[r²SCAN] Rh₂(SeO₃)₃ [P6₃/m], T/K = 600: median v_g (heat carriers, highest-κ direction) = 2.5 km/s, median relaxation time τ of the heat carriers in the direction of maximum thermal conductivity = 12 ps